Computed values

Calculations on gamma-CuTi-type TiAg (ε_[110] = +0.8%, uniaxial) with r2SCAN yield an avg. transverse strain ε_T of -0.313 %.
Calculations on rhombohedral lanthanum iron oxide (ε_[0001] = -3%, uniaxial) with r2SCAN yield an avg. transverse strain ε_T of 0.652 %.
Calculations on Ti5Ta [P-62m, no. 189] (ε_[0001] = +2.4%, uniaxial) with r2SCAN yield an avg. transverse strain ε_T of -0.672 %.